Computed values

According to r2SCAN+D4, a (101)-oriented surface of silicon monoselenide in Pnma, #62 has a surface ionization potential (IP) of 4.32 eV.
According to r²SCAN, the (120) surface of In14AlSb3As12 in I-4 has a surface ionization potential (IP) of 5.04 eV.